Calculated properties

Q: What does PBEsol with spin–orbit coupling give for Pd2PtAg (Cmmm, #65)?
A: The high-energy cut-off of the phonon spectrum is 29 meV.

Task: estimate the r²SCAN result for Sr4Ca2CuNi4O15 (C2, #5).
Answer: mass density 5.13 g/cc, ΔE vs. competing phases 33 meV/atom and cohesion energy 4.97 eV per atom

Task: estimate the r²SCAN+U result for FeBrO2 (P2/c, #13).
Answer: E_above_hull 258 meV/atom and mass density 5.25 g/cc

Q: What does r²SCAN give for Mg2ZnF6 (P-3m1, #164) (T/K = 600)?
A: The median free path ℓ of the phonons that carry heat is 8.9 nm, the median vg of heat-carrying phonons is 2.8 km s⁻¹ and the median lifetime of heat-carrying phonons is 2.6 ps.

Task: estimate the r²SCAN result for MnNiPd2 (P4/mmm, #123).
Answer: dip position in the reflection spectrum 660 nm and reflectance R(λ_dip) 52 %

Task: estimate the r²SCAN result for Ba2SrPbPt2O6 (Cm, #8) (-1.6% (010) biaxial strain).
Answer: calculated band-gap energy 0.55 eV

Q: What does r²SCAN give for LaY2OsSi2 (Pnma, #62)?
A: The net spin moment is 0.00 μB/atom.

Task: estimate the r²SCAN+U+rVV10 result for Tl5V2Cl12 (P-1).
Answer: Néel transition temperature 91 K, mean-field transition temperature TMF 223 K, Weiss constant θ 173 K, magnon band width 145 meV, maximum spin-wave velocity 12 km s⁻¹ and velocity of the slowest spin waves 8.3 km s⁻¹

Task: estimate the LDA result for the (101) surface of Mg5Zn4Al4 (I4/m) (3.8 Å film) (remark: doubtful).
Answer: N(E) within ~0.2 eV of EF 0.521 states/eV per atom

Task: estimate the r²SCAN+rVV10 result for PdSiSe3 (C2/m, #12) (T/K = 300).
Answer: κ-weighted median phonon group velocity for transport along the least conductive direction 0.89 km s⁻¹ and median lifetime of heat-carrying phonons along the direction of lowest thermal conductivity 29 ps

Q: What does HSE06 give for a neutral Ir-on-Zn antisite defect (next to 10 Zn) in LaIrZn11 (P-1, #2) (26 atoms/cell)?
A: The N(E) within ~0.4 eV of EF is 0.326 states/eV per atom.

Q: What does r²SCAN+rVV10 give for Pu3Br7F (Cm)?
A: The calculated band gap energy Eg of the free-standing monolayer is 0.00 eV and the calculated single-spin-channel gap of an isolated layer is 4.94 eV.